Simulation summary

zinc blende CdSe in F-43m / PET-OMat-S (machine-learned potential) / unit-cell volume (8 atoms): 239.2 Å³
monoclinic SrCuAsF₇ in P2₁/m / r2SCAN meta-GGA / unit cell volume (20 atoms): 311.2 Å³
Bi2B3Br3 in I4/mcm / r²SCAN+rVV10 / volume of the conventional unit cell: 3491 Å³ / number of atoms in the cell: 128 / volume per atom: 27.27 Å³
Ge3As4 in P-43m / DFT-LDA / cell volume (Z = 1): 159.1 Å³
CsCl-type FeAl / GGA-PBE / conventional cell volume (Z = 1): 23.92 Å³ / volume per atom: 11.96 Å³
monoclinic TaMoSe₄ in P2/m / DFT-LDA / volume of the unit cell (6 atoms): 119.8 Å³
orthorhombic KAlZr₂O₆ in Pmmm / r2SCAN meta-GGA / unit cell volume: 143.5 Å³ / number of atoms in the cell: 10
CoCdZn4O6 in R3 / CHGNet 0.3.0 (machine-learned potential) / unit cell volume (hexagonal axes, Z = 3): 470.4 Å³
monoclinic ordered Sc₂Ni₃Sn₁.₅Ge₀.₅ in Pm / r2SCAN meta-GGA / unit cell volume (14 atoms): 227.7 Å³ / volume per atom: 16.27 Å³
orthorhombic Bi₂O₃ in Pnma / r²SCAN+rVV10 / unit cell volume: 319.6 Å³ / number of atoms in the cell: 20
NbNi3 in Fmmm / r2SCAN meta-GGA / cell volume: 192.9 Å³ / number of atoms in the cell: 16
tetragonal CaIrPtGe₂ in P4/nmm / GGA-PBEsol / cell volume: 180.5 Å³ / number of atoms in the cell: 10 / volume per atom: 18.05 Å³
trigonal LaMnNbO₆ in P312 / r²SCAN+rVV10 / volume of the unit cell: 117.0 Å³ / number of formula units Z: 1 / volume per atom: 13.01 Å³
V3Fe in Pm-3n / GGA-PBEsol / conventional cell volume: 96.67 Å³ / number of atoms in the cell: 8 / volume per atom: 12.08 Å³
IrRuNiAl3 in P3m1 / MACE-MPA-0 (machine-learned potential) / unit-cell volume (Z = 1): 79.11 Å³
trigonal MgHgSe₂ in P3m1 / SevenNet-l3i5 (machine-learned potential) / volume of the conventional unit cell: 232.0 Å³ / number of formula units Z: 2